Computed values

zinc-blende CaO was studied in GGA-PBEsol, where its energy relative to the rocksalt structure equals 224.8 meV/atom.